Compound  Symmetry  Method  Remark  Result
SrNi2Rh  Pmmn  DFT (r2SCAN)  -  energy above hull 54 meV/atom; cohesive energy 4.21 eV/atom; states at Fermi level 0.98 per eV per atom; unenhanced Sommerfeld coefficient 9.28 mJ/(mol K²); density 6.53 g/cm³
Ti5Fe2Ru8Sn2Si3  C2/m  r2SCAN+rVV10, quasi-harmonic to first order, at constant pressure, with the electrons' part, if any  -  heat capacity at constant pressure at 300 K by r2SCAN 454 J/(mol K)
GdPtSn  Pnma  DFT (r2SCAN)  -  energy above hull 14 meV/atom; cohesive energy 5.44 eV/atom; states at Fermi level 0.43 per eV per atom; unenhanced Sommerfeld coefficient 3.06 mJ/(mol K²); density 11.73 g/cm³; formation energy with spin-orbit coupling -1.110 eV/atom
Rh2IrPt2  Immm  DFT (r2SCAN)  -  energy above hull 18 meV/atom; cohesive energy 5.90 eV/atom; states at Fermi level 1.31 per eV per atom; unenhanced Sommerfeld coefficient 15.45 mJ/(mol K²); density 18.14 g/cm³; formation energy with spin-orbit coupling -0.028 eV/atom
glassy Te-Sb-Ge (33 at.% Sb and 27 at.% Ge, balance Te)  -  r2SCAN+rVV10  a learned potential made the glass  vibrational entropy at 300 K 5.60 k_B per atom; zero-point energy 20.1 meV/atom
Ti3Nb2Mn  P21/m  DFT (r2SCAN)  -  energy above hull 28 meV/atom; cohesive energy 5.04 eV/atom; states at Fermi level 1.08 per eV per atom; unenhanced Sommerfeld coefficient 15.30 mJ/(mol K²); density 6.31 g/cm³
SrMg3Ir2  P6/mmm  DFT (r2SCAN)  -  energy above hull 71 meV/atom; cohesive energy 3.81 eV/atom; states at Fermi level 0.47 per eV per atom; unenhanced Sommerfeld coefficient 6.60 mJ/(mol K²); density 7.26 g/cm³; formation energy with spin-orbit coupling -0.266 eV/atom
Sc6Pd2Zn  Immm  DFT (r2SCAN)  -  energy above hull 54 meV/atom; cohesive energy 4.25 eV/atom; states at Fermi level 1.02 per eV per atom; unenhanced Sommerfeld coefficient 21.60 mJ/(mol K²); density 4.84 g/cm³